First-principles data

Within DFT-r2SCAN, NaSr4GdAg6(AsO4)6 (space group P1) is found to have a cell volume per atom of 15 Å³ per atom. Y-site Mn in Y$_3$ONS$_2$ (space group C2/m, No. 12) (Wyckoff position 4i (0.39, 0, 0.06)) was studied in r²SCAN with HSE06 band edges, where its number of unpaired electrons per defect of charge +2 equals 2, its number of unpaired electrons per defect of charge +1 equals 3, its number of unpaired electrons per defect of charge 0 equals 4 and its number of unpaired electrons per defect of charge -1 equals 5. intermetallic Sc2Rh4InGa (space group P4/mmm) was studied in DFT-r2SCAN, where its 5p-projected electron count per In site in the occupied bands equals 2.2, its In 5p-band center vs. EF (occupied states) equals -3.58 eV, its 4s-projected electron count per Ga site in the occupied bands equals 1.2, its Ga 4s-band center vs. EF (occupied states) equals -7.33 eV, its 4p-projected electron count per Ga site in the occupied bands equals 2.2 and its Ga 4p-band center vs. EF (occupied states) equals -3.68 eV. SbOF (space group P2_1/c) was studied in r²SCAN+rVV10, where its shear elastic modulus equals 15 GPa and its elastic modulus (E) equals 39 GPa. Na3BO3 (space group P6_3/m) was studied in DFT-r2SCAN, where its theoretical density equals 2.51 g/cm³, its formation energy ΔEcp relative to the most competing phases equals 30 meV atom⁻¹ and its cohesive energy (E_coh) equals 4.68 eV per atom. Cs2SnSe3 (space group C2/m) was studied in r²SCAN and r²SCAN+rVV10, where its max. polar LO freq. equals 283 1/cm. lanthanum nickel zinc silicide (La2Ni4ZnSi3) (space group P-4m2) was studied in DFT-r2SCAN, where its ε2^inter(0.5 eV) equals 83, its ε2^inter(0.75 eV) equals 41, its ε2^inter(1 eV) equals 24, its ε2^inter(1.25 eV) equals 19, its ε2^inter(1.5 eV) equals 16 and its ε2^inter(2 eV) equals 17. A 2D form of Sb2STe2 was studied in DFT-HSE06 (remark: doubtful), where its CBM depth below vacuum equals 4.4 eV.